First-principles data

1. KAmAsS<sub>4</sub> (P2<sub>1</sub>/m): r2SCAN+rVV10 shifted to the HSE06 gap calculated onset energy in excess of the band gap E<sub>g</sub> 0.05 eV, energy at which direct absorption first reaches 10 per micrometre 1.16 eV, optical absorption coefficient for vertical transitions at a wavelength of 589 nm 0.19 per μm, ideal solar cell efficiency for a 0.5 μm thick absorber with direct absorption only 24.6 %
2. LiNpSbS<sub>4</sub> (Imma): r2SCAN+rVV10 shifted to the HSE06 gap calculated onset energy in excess of the band gap E<sub>g</sub> 0.43 eV, energy at which direct absorption first reaches 10 per micrometre 3.24 eV, optical absorption coefficient for vertical transitions at a wavelength of 589 nm 3.7 per μm, ideal solar cell efficiency for a 0.5 μm thick absorber with direct absorption only 22.0 %
3. BaAg2SiSe2S2 (C2): r2SCAN+rVV10 shifted to the HSE06 gap calculated onset energy in excess of the band gap E<sub>g</sub> 1.34 eV, energy at which direct absorption first reaches 10 per micrometre 3.39 eV, optical absorption coefficient for vertical transitions at a wavelength of 589 nm 0.12 per μm, ideal solar cell efficiency for a 0.5 μm thick absorber with direct absorption only 5.9 %
4. TlIrTeO<sub>6</sub> (Imma): r2SCAN shifted to the HSE06 gap calculated onset energy in excess of the band gap E<sub>g</sub> 0.19 eV, energy at which direct absorption first reaches 10 per micrometre 1.59 eV
5. lanthanum molybdenum oxide (La<sub>3</sub>Mo<sub>2</sub>O<sub>10</sub>) (P1): r2SCAN+U shifted to the HSE06 gap calculated onset energy in excess of the band gap E<sub>g</sub> 0.12 eV, energy at which direct absorption first reaches 10 per micrometre 3.89 eV, optical absorption coefficient for vertical transitions at a wavelength of 589 nm 0.78 per μm, ideal solar cell efficiency for a 0.5 μm thick absorber with direct absorption only 12.8 %
6. sodium strontium hafnium sulfide (Na<sub>2</sub>SrHfS<sub>4</sub>) (P2/m): r2SCAN shifted to the HSE06 gap calculated onset energy in excess of the band gap E<sub>g</sub> 0.26 eV, energy at which direct absorption first reaches 10 per micrometre 3.70 eV, optical absorption coefficient for vertical transitions at a wavelength of 589 nm 0.00 per μm, ideal solar cell efficiency for a 0.5 μm thick absorber with direct absorption only 10.5 %
7. Ba3SrRe2O9 (P63/m): r2SCAN shifted to the HSE06 gap calculated onset energy in excess of the band gap E<sub>g</sub> 0.06 eV, energy at which direct absorption first reaches 10 per micrometre 1.44 eV, ideal solar cell efficiency for a 0.5 μm thick absorber with direct absorption only 28.7 %
8. sodium terbium yttrium selenide (Na<sub>4</sub>Tb<sub>3</sub>YSe<sub>8</sub>) (R-3m): r2SCAN+rVV10 shifted to the HSE06 gap (remark: 4f levels left out) calculated onset energy in excess of the band gap E<sub>g</sub> 0.91 eV, energy at which direct absorption first reaches 10 per micrometre 3.59 eV, optical absorption coefficient for vertical transitions at a wavelength of 589 nm 0.00 per μm, ideal solar cell efficiency for a 0.5 μm thick absorber with direct absorption only 1.0 %
9. barium calcium protactinium nitride (Ba<sub>3</sub>CaPa<sub>2</sub>N<sub>6</sub>) (C2/m): r2SCAN shifted to the HSE06 gap calculated onset energy in excess of the band gap E<sub>g</sub> 0.48 eV, energy at which direct absorption first reaches 10 per micrometre 2.48 eV, optical absorption coefficient for vertical transitions at a wavelength of 589 nm 4.7 per μm, ideal solar cell efficiency for a 0.5 μm thick absorber with direct absorption only 18.6 %
10. chromium zirconium niobium fluoride (Cr<sub>4</sub>Zr<sub>3</sub>NbF<sub>24</sub>) (Pm): r2SCAN+U shifted to the HSE06 gap calculated onset energy in excess of the band gap E<sub>g</sub> 0.52 eV, energy at which direct absorption first reaches 10 per micrometre 3.10 eV, optical absorption coefficient for vertical transitions at a wavelength of 589 nm 0.00 per μm, ideal solar cell efficiency for a 0.5 μm thick absorber with direct absorption only 2.9 %
11. potassium gallium arsenide (K<sub>6</sub>GaAs<sub>3</sub>) (P2<sub>1</sub>/m): r2SCAN+rVV10 shifted to the HSE06 gap calculated onset energy in excess of the band gap E<sub>g</sub> 0.28 eV, energy at which direct absorption first reaches 10 per micrometre 1.97 eV, optical absorption coefficient for vertical transitions at a wavelength of 589 nm 13 per μm, ideal solar cell efficiency for a 0.5 μm thick absorber with direct absorption only 24.3 %
12. tetragonal AgI (P4/nmm): r2SCAN shifted to the HSE06 gap with spin–orbit coupling calculated onset energy in excess of the band gap E<sub>g</sub> 0.14 eV, energy at which direct absorption first reaches 10 per micrometre 3.64 eV, optical absorption coefficient for vertical transitions at a wavelength of 589 nm 0.00 per μm, ideal solar cell efficiency for a 0.5 μm thick absorber with direct absorption only 16.4 %
13. manganese indium plutonium oxide (MnIn<sub>2</sub>PuO<sub>8</sub>) (Cmmm): r2SCAN shifted to the HSE06 gap calculated onset energy in excess of the band gap E<sub>g</sub> 0.31 eV, energy at which direct absorption first reaches 10 per micrometre 2.65 eV, optical absorption coefficient for vertical transitions at a wavelength of 589 nm 0.15 per μm, ideal solar cell efficiency for a 0.5 μm thick absorber with direct absorption only 16.1 %
14. sodium strontium cerium chloride (Na<sub>2</sub>SrCeCl<sub>8</sub>) (P2/m): r2SCAN+rVV10 shifted to the HSE06 gap calculated onset energy in excess of the band gap E<sub>g</sub> 0.23 eV, energy at which direct absorption first reaches 10 per micrometre 3.33 eV, optical absorption coefficient for vertical transitions at a wavelength of 589 nm 0.026 per μm, ideal solar cell efficiency for a 0.5 μm thick absorber with direct absorption only 13.5 %
15. MgAl<sub>2</sub>TeS<sub>6</sub> (C2/c): r2SCAN shifted to the HSE06 gap calculated onset energy in excess of the band gap E<sub>g</sub> 0.13 eV, energy at which direct absorption first reaches 10 per micrometre 2.78 eV, optical absorption coefficient for vertical transitions at a wavelength of 589 nm 0.00 per μm, ideal solar cell efficiency for a 0.5 μm thick absorber with direct absorption only 12.1 %
16. BaSrAsBr (R3m): r2SCAN+rVV10 shifted to the HSE06 gap calculated onset energy in excess of the band gap E<sub>g</sub> 0.09 eV, energy at which direct absorption first reaches 10 per micrometre 2.41 eV, optical absorption coefficient for vertical transitions at a wavelength of 589 nm 3.3 per μm, ideal solar cell efficiency for a 0.5 μm thick absorber with direct absorption only 21.1 %
17. coccinite (HgI<sub>2</sub>): r2SCAN+rVV10 shifted to the HSE06 gap calculated onset energy in excess of the band gap E<sub>g</sub> 0.04 eV, energy at which direct absorption first reaches 10 per micrometre 2.98 eV, optical absorption coefficient for vertical transitions at a wavelength of 589 nm 1.1 per μm, ideal solar cell efficiency for a 0.5 μm thick absorber with direct absorption only 19.5 %
18. Sr2Ag2NpS5 (C2/m): r2SCAN shifted to the HSE06 gap calculated onset energy in excess of the band gap E<sub>g</sub> 0.41 eV, energy at which direct absorption first reaches 10 per micrometre 2.45 eV, optical absorption coefficient for vertical transitions at a wavelength of 589 nm 0.018 per μm, ideal solar cell efficiency for a 0.5 μm thick absorber with direct absorption only 14.4 %
19. Ca<sub>3</sub>C<sub>3</sub>Br<sub>2</sub> (Cmcm): r2SCAN shifted to the HSE06 gap calculated onset energy in excess of the band gap E<sub>g</sub> 0.17 eV, energy at which direct absorption first reaches 10 per micrometre 2.81 eV, optical absorption coefficient for vertical transitions at a wavelength of 589 nm 0.27 per μm, ideal solar cell efficiency for a 0.5 μm thick absorber with direct absorption only 18.0 %
20. CrSb<sub>2</sub>F<sub>12</sub> (P-1): r2SCAN+U+rVV10 shifted to the HSE06 gap calculated onset energy in excess of the band gap E<sub>g</sub> 0.19 eV, energy at which direct absorption first reaches 10 per micrometre 7.49 eV, optical absorption coefficient for vertical transitions at a wavelength of 589 nm 0.00 per μm, ideal solar cell efficiency for a 0.5 μm thick absorber with direct absorption only 6.1 %
21. rubidium silver zirconium telluride (RbAgZrTe<sub>3</sub>) (P2<sub>1</sub>/m): r2SCAN+rVV10 shifted to the HSE06 gap calculated onset energy in excess of the band gap E<sub>g</sub> 0.28 eV, energy at which direct absorption first reaches 10 per micrometre 2.07 eV, optical absorption coefficient for vertical transitions at a wavelength of 589 nm 11 per μm, ideal solar cell efficiency for a 0.5 μm thick absorber with direct absorption only 17.0 %
22. Sr2BeUS5 (Cmc21): r2SCAN shifted to the HSE06 gap calculated onset energy in excess of the band gap E<sub>g</sub> 0.10 eV, energy at which direct absorption first reaches 10 per micrometre 2.50 eV
23. CuAuI2 (Pm): r2SCAN+rVV10 shifted to the HSE06 gap calculated onset energy in excess of the band gap E<sub>g</sub> 0.05 eV, energy at which direct absorption first reaches 10 per micrometre 2.87 eV, optical absorption coefficient for vertical transitions at a wavelength of 589 nm 2.8 per μm, ideal solar cell efficiency for a 0.5 μm thick absorber with direct absorption only 25.5 %
24. copper gold selenide (Cu<sub>2</sub>Au<sub>2</sub>Se<sub>7</sub>) (P-1): r2SCAN+rVV10 shifted to the HSE06 gap calculated onset energy in excess of the band gap E<sub>g</sub> 0.37 eV, energy at which direct absorption first reaches 10 per micrometre 1.34 eV, optical absorption coefficient for vertical transitions at a wavelength of 589 nm 41 per μm, ideal solar cell efficiency for a 0.5 μm thick absorber with direct absorption only 19.2 %